We ran DFT (r2SCAN) on PdZrF6 (space group Fm-3m) and found that its total magnetic moment is 0.00 μB per formula unit.
We ran vdW-DF2 on orthorhombic Tl2CrFCl3 (space group Immm) (remark: another spin order may be lower) and found that its net moment is 4.00 μB/formula unit.
We ran DFT (PBEsol) on orthorhombic Re2MnB (space group Cmcm) and found that its total magnetic moment is 0.00 μB per formula unit.
When tetragonal Zr4ON4 (space group I4/m) is calculated with DFT (r2SCAN), the net magnetic moment is 0.00 μB per formula unit.